{"compound": "YRh4In3", "space_group": "P4/mmm", "method": "DFT-r2SCAN", "worst-axis resistivity scaling figure of merit ρ_0 × λ [×10⁻¹⁶ Ω m²]": 30.1}
{"compound": "DyPdPb", "space_group": "No. 189", "method": "DFT-r2SCAN", "worst-axis resistivity scaling figure of merit ρ_0 × λ [×10⁻¹⁶ Ω m²]": 68.6}
{"compound": "Hf3Co8Ga", "space_group": "No. 160", "method": "DFT-r2SCAN", "worst-axis resistivity scaling figure of merit ρ_0 × λ [×10⁻¹⁶ Ω m²]": 19.9, "degree of spin polarization of the current [%]": 35}
{"compound": "Pd2IrTe6", "space_group": "No. 12", "method": "r²SCAN+rVV10", "worst-axis resistivity scaling figure of merit ρ_0 × λ [×10⁻¹⁶ Ω m²]": 69.9}
{"compound": "ytterbium tetraboride", "space_group": "No. 127", "method": "DFT-r2SCAN", "worst-axis resistivity scaling figure of merit ρ_0 × λ [×10⁻¹⁶ Ω m²]": 40.2}
{"compound": "Ti2NbPd8", "space_group": "C2/m", "method": "DFT-r2SCAN", "worst-axis resistivity scaling figure of merit ρ_0 × λ [×10⁻¹⁶ Ω m²]": 33.5}
{"compound": "V3Al", "space_group": "No. 123", "method": "DFT-r2SCAN", "worst-axis resistivity scaling figure of merit ρ_0 × λ [×10⁻¹⁶ Ω m²]": 70.3}
{"compound": "Zr11Fe4Zn9", "space_group": "No. 65", "method": "DFT-r2SCAN", "worst-axis resistivity scaling figure of merit ρ_0 × λ [×10⁻¹⁶ Ω m²]": 70.3, "degree of spin polarization of the current [%]": 4}
{"compound": "Y5Rh2Pt2", "space_group": "No. 64", "method": "DFT-r2SCAN", "worst-axis resistivity scaling figure of merit ρ_0 × λ [×10⁻¹⁶ Ω m²]": 32.8}
{"compound": "SrY4Ag5", "space_group": "P4/mmm", "method": "DFT-r2SCAN", "worst-axis resistivity scaling figure of merit ρ_0 × λ [×10⁻¹⁶ Ω m²]": 25.9}
{"compound": "Ag2Ga10Sn", "space_group": "Fmmm", "method": "DFT-r2SCAN", "worst-axis resistivity scaling figure of merit ρ_0 × λ [×10⁻¹⁶ Ω m²]": 14.8}
{"compound": "Sr2Pt4In3Sb", "space_group": "No. 115", "method": "DFT-r2SCAN", "worst-axis resistivity scaling figure of merit ρ_0 × λ [×10⁻¹⁶ Ω m²]": 65.0}
{"compound": "CaGaAl", "space_group": "No. 186", "method": "DFT-r2SCAN", "worst-axis resistivity scaling figure of merit ρ_0 × λ [×10⁻¹⁶ Ω m²]": 110}
{"compound": "Mn7AuN2", "space_group": "P4/mmm", "method": "DFT-r2SCAN", "worst-axis resistivity scaling figure of merit ρ_0 × λ [×10⁻¹⁶ Ω m²]": 23.3, "degree of spin polarization of the current [%]": 12}
{"compound": "MgPt2Cu", "space_group": "No. 65", "method": "DFT-r2SCAN", "worst-axis resistivity scaling figure of merit ρ_0 × λ [×10⁻¹⁶ Ω m²]": 11.9}
{"compound": "Sc3Ir4Zn", "space_group": "No. 166", "method": "DFT-r2SCAN", "worst-axis resistivity scaling figure of merit ρ_0 × λ [×10⁻¹⁶ Ω m²]": 12.2}
{"compound": "Nb8Pt", "space_group": "No. 139", "method": "DFT-r2SCAN", "worst-axis resistivity scaling figure of merit ρ_0 × λ [×10⁻¹⁶ Ω m²]": 11.3}
{"compound": "Mg2In", "space_group": "No. 59", "method": "DFT-r2SCAN", "worst-axis resistivity scaling figure of merit ρ_0 × λ [×10⁻¹⁶ Ω m²]": 17.4}
{"compound": "Ni5SiTe2", "space_group": "No. 139", "method": "r²SCAN+rVV10", "worst-axis resistivity scaling figure of merit ρ_0 × λ [×10⁻¹⁶ Ω m²]": 85.2}
{"compound": "Sc4Pd2Pt3", "space_group": "No. 12", "method": "DFT-r2SCAN", "worst-axis resistivity scaling figure of merit ρ_0 × λ [×10⁻¹⁶ Ω m²]": 19.6}
{"compound": "Y6PdSb2", "space_group": "No. 189", "method": "r²SCAN+rVV10", "worst-axis resistivity scaling figure of merit ρ_0 × λ [×10⁻¹⁶ Ω m²]": 71.9, "degree of spin polarization of the current [%]": 57}
{"compound": "Ba5Au6", "space_group": "Cmmm", "method": "DFT-r2SCAN", "worst-axis resistivity scaling figure of merit ρ_0 × λ [×10⁻¹⁶ Ω m²]": 49.2}
{"compound": "BaGaGe", "space_group": "No. 194", "method": "DFT-r2SCAN", "worst-axis resistivity scaling figure of merit ρ_0 × λ [×10⁻¹⁶ Ω m²]": 46.4}
{"compound": "Mn15Co4Ga", "space_group": "No. 123", "method": "DFT-r2SCAN", "worst-axis resistivity scaling figure of merit ρ_0 × λ [×10⁻¹⁶ Ω m²]": 23.7, "degree of spin polarization of the current [%]": 33}